Calculated properties

[r2SCAN meta-GGA] Ti2Rh2BiSb (Pm): density-of-states mass of conduction electrons = 1.5 m₀, N_C (300 K) = 4.4e+19 cm^-3, CB1–CB2 separation = 0.01 eV, effective mass (holes) = 0.93 m₀, hole density-of-states effective mass = 2.4 m₀, N_V (300 K) = 9.1e+19 cm^-3
[r2SCAN meta-GGA] Ti4TaCo5 (P4/mmm): average QTAIM atomic volume of Ti = 9.9 Å3, average QTAIM atomic volume of Ta = 14.8 Å3, average QTAIM atomic volume of Co = 16.3 Å3